{"compound": "NbWSeS3", "space_group": "Pm, #6", "method": "r2SCAN+rVV10", "elastic constant C44 [GPa]": 13.1, "elastic constant C55 [GPa]": 13.6, "elastic constant C66 [GPa]": 75.0, "elastic constant C15 [GPa]": -3.7, "elastic constant C25 [GPa]": 3.3, "elastic constant C35 [GPa]": -0.2}
{"compound": "MgAg2SiTe4", "space_group": "I-42m, #121", "method": "HSE", "a-axis length [Å]": 6.280, "unit-cell edge length c [Å]": 12.71, "mass density [g cm⁻³]": 5.157, "mean nearest-neighbor separation [Å]": 2.632, "shortest nearest-neighbor distance [Å]": 2.528}
{"compound": "Ag5In2", "space_group": "Cccm, #66", "method": "r²SCAN", "dNN(Ag–Ag) [Å]": 2.86, "minimum silver–indium bond distance d_min [Å]": 2.87}
{"compound": "CuAuTeSe3", "space_group": "P21/m", "system": "holes", "method": "r2SCAN + SOC", "remark": "The undoped crystal's own electrons and holes change the coefficient by 10 μV/K or more up to 10¹⁹ per cm³ at 300 K, up to 10²⁰ at 600 K and up to 10²⁰ at 900 K, and the second set's often at heavier doping and lower temperature too. Those values, of which some even have their sign reversed, hang on the gap, and on giving electrons and holes the same relaxation time. r2SCAN usually makes a gap too narrow. HSE06 gives these bands a gap of 0.37 eV", "thermoelectric power (TEP) at 900 K with doping of 1e+18 per cubic centimetre [μV/K]": -22, "thermoelectric power (TEP) at 900 K with doping of 1e+20 per cubic centimetre [μV/K]": 99, "thermoelectric power (TEP) at 900 K with doping of 1e+21 per cubic centimetre [μV/K]": 106}
{"compound": "TmNi2Si2", "space_group": "I4/mmm", "method": "r²SCAN", "remark": "4f levels left out", "computed band gap [eV]": 0.0}
{"compound": "Ni3Sn4", "space_group": "C2/m, #12", "system": "calculated at 300 K", "method": "r²SCAN", "median heat-carrier MFP [nm]": 26, "median group velocity of heat-carrying phonons [km/s]": 2.3, "median phonon lifetime (heat-carrying modes) [ps]": 10}
{"compound": "lead carbonate", "space_group": "Pmmn, #59", "method": "HSE06+BSE", "electron–hole binding energy of the lowest direct excitonic state [eV]": 0.745, "photon energy of the first optically allowed exciton resonance [eV]": 4.826, "refractive index at 589 nm including excitonic effects": 2.265, "expt.": "PbCO3 (aragonite type, Pnma): refractive index 1.98 (average over the principal directions)"}
{"compound": "SnGeSe2", "space_group": "P21/c", "system": "temperature: 600, bands: hse06, carriers: electrons, doping: 19", "method": "strained cells' levels (r2SCAN, without spin-orbit coupling)", "CBM deformation potential E_def [eV]": 3.6}
{"compound": "LiTiF5", "space_group": "C2/c, #15", "system": "F-site S (S_F), at (0, 0.93, 0.25) on a 4e lattice site", "method": "r2SCAN with HSE06 band edges", "remark": "further charges may be stable", "charge-state transition level (0/1-) referenced to the VBM [eV]": 4.29, "charge-state transition level (0/1-) under the CBM [eV]": 2.08}
{"compound": "MnNi6Zn3", "space_group": "P21/m, #11", "method": "r²SCAN", "partial DOS of Mn 3d states at EF per eV and Mn atom": 0.24, "partial DOS of Ni 3d states at EF per eV and Ni atom": 0.59, "partial DOS of Zn 3d states at EF per eV and Zn atom": 0.011}
{"compound": "ZnPdF4", "space_group": "C2/c, #15", "method": "HSE", "computed band gap [eV]": 3.9}
{"compound": "Ba5P2O2", "space_group": "Fmmm", "method": "r2SCAN+rVV10 shifted to the HSE06 gap", "computed excess of the optical onset over the energy gap [eV]": 0.15, "direct optical absorption onset E_onset at 10 μm⁻¹ [eV]": 2.23, "coefficient of direct absorption for 589 nm light [per μm]": 9.8, "ideal solar cell efficiency η (thickness L = 0.5 μm, direct absorption) [%]": 27.6}
{"compound": "CaAuIn2(110) surface", "space_group": "Cmcm, #63", "system": "8.4-Å-thick slab", "method": "HSE", "workfunction [eV]": 3.1}
{"compound": "YZnSbO", "space_group": "P4/nmm, #129", "method": "r²SCAN", "high-frequency dielectric constant ε∞": 10.6, "ionic contribution to the dielectric constant": 16.1, "index of refraction": 3.25, "Δn": 0.503, "reflectance R (hν < Eg)": 0.281, "electronic polarizability [Å³ per formula unit]": 14.2}
{"compound": "Pd7As2Te", "space_group": "I4/mmm, #139", "method": "r²SCAN", "DOS at the Fermi level (SOC included) [per eV per atom]": 0.49}
{"compound": "KPd2Te3", "space_group": "R-3m", "method": "r2SCAN+rVV10", "3p orbital population per K atom (occupied states)": 6.0, "band center ε_3p − E_VBM of occupied K states [eV]": -14.48, "4d orbital population per Pd atom (occupied states)": 9.2, "band center ε_4d − E_VBM of occupied Pd states [eV]": -3.09, "5s orbital population per Te atom (occupied states)": 1.8, "band center ε_5s − E_VBM of occupied Te states [eV]": -11.28}
{"compound": "MAX-phase Ti2AlN(0001)/apatite Ca5P3O12F(0001) junction", "method": "r2SCAN+rVV10", "remark": "this method failed a lab check: work of separation", "ideal work of separation (W_sep) [J m-2]": 0.79}
{"compound": "Am2Ru2O7", "space_group": "Fd-3m, #227", "method": "r²SCAN", "magnetization M [μB per atom]": 0.9}
{"compound": "GdY15O24", "space_group": "C2, #5", "method": "r²SCAN", "average atomic basin volume of gadolinium from Bader analysis [Å³]": 15.2, "average atomic basin volume of yttrium from Bader analysis [Å³]": 12.9, "average atomic basin volume of oxygen from Bader analysis [Å³]": 16.2}
{"compound": "Y3RuIr2In2Sn", "space_group": "Amm2, #38", "method": "r²SCAN", "reflectivity for light of wavelength 450 nm [%]": 50, "reflectivity for light of wavelength 550 nm [%]": 45, "reflectivity for light of wavelength 633 nm [%]": 52, "reflectivity for light of wavelength 650 nm [%]": 53}
{"compound": "ordered In0.875Al0.125As", "space_group": "F-43m, #216", "method": "HSE", "computed band gap [eV]": 0.7}
{"compound": "ThCr2Si2-type LaPd2As2", "method": "r²SCAN", "DOS near EF (about ±0.2 eV) [states/eV per atom]": 0.306}
{"compound": "ordered In0.5Ga0.5As", "space_group": "Cmmm, #65", "method": "GGA-PBEsol", "ΔHf [eV per atom]": -0.2}
{"compound": "ordered Mg0.25Hg0.25Zn0.5S", "space_group": "I-42m, #121", "system": "Na interstitial (Na_i)", "method": "the study of a defect (r2SCAN, against HSE06's band edges, with one trapped carrier's self-interaction removed)", "E_f(defect) at EF = (EV + EC)/2 for the most favorable chemical potentials [eV]": 1.32, "midgap interstitial formation energy E_form relative to the elemental phase [eV]": -0.52}
{"compound": "Y3MnPt12", "space_group": "P4/mmm", "method": "r²SCAN", "magnitude of the Mn spin magnetic moment with spin-orbit coupling [Bohr magnetons]": 4.17}
{"compound": "ordered CaZr0.5Ti0.5SiO5(110) surface", "space_group": "P-1, #2", "method": "r²SCAN", "surface formation energy [J m-2]": 0.8}
{"compound": "Cd2Zn2STe3", "space_group": "Pm", "method": "r²SCAN", "remark": "without LO-TO splitting", "top zone-centre optical mode [1/cm]": 245}
{"compound": "KTlGeSe3", "space_group": "C2/m", "method": "r2SCAN+rVV10", "conduction-band effective mass [m_0]": 1.00}
{"compound": "Nb3Sb3O13", "space_group": "Cm, #8", "method": "r²SCAN", "max. electronic part of the linear EO coefficient r [pm/V]": 1.83}
{"compound": "C6H16Cl4MnN2", "space_group": "P21/m, #11", "method": "r2SCAN+rVV10", "minimum nitrogen–hydrogen bond distance d_min [Å]": 1.04, "minimum hydrogen–carbon bond distance d_min [Å]": 1.09, "minimum manganese–chlorine bond distance d_min [Å]": 2.32}
{"compound": "La4In2O", "space_group": "I4/mmm", "system": "(112) surface", "method": "r²SCAN", "workfunction [eV]": 3.3}
{"compound": "Ni2PdSe4", "space_group": "Fd-3m, #227", "method": "r²SCAN", "mean atoms-in-molecules (AIM) charge on Ni [e]": 0.50, "mean atoms-in-molecules (AIM) charge on Pd [e]": 0.11, "mean atoms-in-molecules (AIM) charge on Se [e]": -0.28}